| Compound | Symmetry | Functional | Result |
|---|---|---|---|
| LaY6In intermetallic | P4/mmm, No. 123 | DFT-r2SCAN | magnitude of e²qQ/h at the In site 65.9 MHz; highest zero-field quadrupole resonance frequency of the In nuclei 11.0 MHz |
| lanthanum platinum zinc antimonide (La2Pt4ZnSb3) | P-4m2, No. 115 | DFT-r2SCAN | magnitude of e²qQ/h at the Zn site 0.938 MHz; highest zero-field quadrupole resonance frequency of the Zn nuclei 0.282 MHz |
| Cs2ReClF6 | C2/m, No. 12 | DFT-r2SCAN | magnitude of e²qQ/h at the Re site 1227 MHz; highest zero-field quadrupole resonance frequency of the Re nuclei 368 MHz; electric field gradient Vzz at Cl -1.83 ×10²¹ V/m²; EFG asymmetry (Cl) 0.43; magnitude of e²qQ/h at the Cl site 3.61 MHz; highest zero-field quadrupole resonance frequency of the Cl nuclei 1.86 MHz |
| Ta2Tc intermetallic | I4/mmm, No. 139 | DFT-r2SCAN | magnitude of e²qQ/h at the Tc site 1.63 MHz; highest zero-field quadrupole resonance frequency of the Tc nuclei 0.272 MHz |
| Nb4RuPt3 intermetallic | Pmmm, No. 47 | DFT-r2SCAN | magnitude of e²qQ/h at the Ru site 8.92 MHz; highest zero-field quadrupole resonance frequency of the Ru nuclei 2.46 MHz |
| CuAlP2Se6 | R3, No. 146 | r²SCAN+rVV10 | magnitude of e²qQ/h at the Al site 0.638 MHz; highest zero-field quadrupole resonance frequency of the Al nuclei 0.191 MHz |
| LiGeTaO5 | P21/c | DFT-r2SCAN | magnitude of e²qQ/h at the Ge site 15.1 MHz; highest zero-field quadrupole resonance frequency of the Ge nuclei 2.50 MHz; electric field gradient Vzz at Ta -10.6 ×10²¹ V/m²; EFG asymmetry (Ta) 0.50; magnitude of e²qQ/h at the Ta site 809 MHz; highest zero-field quadrupole resonance frequency of the Ta nuclei 169 MHz |
| RbIO3 | R3m | DFT-r2SCAN | magnitude of e²qQ/h at the I site 882 MHz; highest zero-field quadrupole resonance frequency of the I nuclei 265 MHz; electric field gradient Vzz at O 14.1 ×10²¹ V/m²; EFG asymmetry (O) 0.07; magnitude of e²qQ/h at the O site 8.72 MHz; highest zero-field quadrupole resonance frequency of the O nuclei 2.61 MHz |
| MgNi14Cu | Amm2 | DFT-r2SCAN | magnitude of e²qQ/h at the Cu site 20.0 MHz; highest zero-field quadrupole resonance frequency of the Cu nuclei 10.1 MHz |
| cesium sodium thorium oxide (Cs2Na2ThO4) | C2/m, No. 12 | DFT-r2SCAN | magnitude of e²qQ/h at the Na site 4.35 MHz; highest zero-field quadrupole resonance frequency of the Na nuclei 2.31 MHz; electric field gradient Vzz at Th 53.2 ×10²¹ V/m²; EFG asymmetry (Th) 0.15; magnitude of e²qQ/h at the Th site 3997 MHz; highest zero-field quadrupole resonance frequency of the Th nuclei 1193 MHz |
| cesium sodium neptunium fluoride (CsNaNpF6) | P-31c, No. 163 | r²SCAN+U | magnitude of e²qQ/h at the Na site 0.453 MHz; highest zero-field quadrupole resonance frequency of the Na nuclei 0.226 MHz; electric field gradient Vzz at F 2.79 ×10²¹ V/m²; EFG asymmetry (F) 0.14 |
| VCr3Al | Cm | DFT-r2SCAN | magnitude of e²qQ/h at the Al site 3.42 MHz; highest zero-field quadrupole resonance frequency of the Al nuclei 0.982 MHz |
| NbPd9In2 | P4/mmm | DFT-r2SCAN | magnitude of e²qQ/h at the In site 13.9 MHz; highest zero-field quadrupole resonance frequency of the In nuclei 2.32 MHz |
| SrPdPtGa5 intermetallic | Imm2, No. 44 | DFT-r2SCAN | magnitude of e²qQ/h at the Pd site 23.7 MHz; highest zero-field quadrupole resonance frequency of the Pd nuclei 6.32 MHz |
| ScAg8In2 intermetallic | C2/m, No. 12 | DFT-r2SCAN | magnitude of e²qQ/h at the In site 43.8 MHz; highest zero-field quadrupole resonance frequency of the In nuclei 6.75 MHz |
| Hg3ZrS2F6 | P-3m1, No. 164 | DFT-r2SCAN | magnitude of e²qQ/h at the S site 9.52 MHz; highest zero-field quadrupole resonance frequency of the S nuclei 4.76 MHz; electric field gradient Vzz at F 2.94 ×10²¹ V/m²; EFG asymmetry (F) 0.80 |